Simulation summary

Compound	Symmetry	Method	Result
tetragonal rutile tin dioxide	-	optB88-vdW	cell volume V (6 atoms) 74.64 Å³
La3Ni2Au2	P-1	HSE06 hybrid DFT	cell volume V 168.5 Å³; number of atoms in the cell 7; volume per atom 24.08 Å³
MgZn₃SSe₃	Cm, #8	HSE06 hybrid DFT	cell volume V 369.1 Å³; number of formula units Z 2
PbBOF₃	P2₁, #4	r2SCAN meta-GGA	cell volume V 140.8 Å³; number of atoms in the cell 12
RuOCl2F	P42/mnm	r2SCAN+rVV10	cell volume V (20 atoms) 380.0 Å³
GdNiIn	P6̄2m, #189	r2SCAN meta-GGA	cell volume V 183.6 Å³; number of atoms in the cell 9; volume per atom 20.40 Å³
TaWMo₂	Immm, #71	EAM (force field)	cell volume V (8 atoms) 129.8 Å³
Si2C3	Imma	r2SCAN+D3(BJ)	cell volume V 219.7 Å³; number of atoms in the cell 20; volume per atom 10.99 Å³